crystal & symmetry & system & method & surface IP [eV] \\
\hline
Rb$_{2}$PuCl$_{6}$ (10$\bar{1}$0) & P$\bar{3}$m1, No. 164 & 12.5 Å thick film & HSE & 7.11 \\
B$_{4}$PAs$_{2}$Sb (11$\bar{2}$0) & R3m, No. 160 & 8.5 Å thick film & LDA & 5.21 \\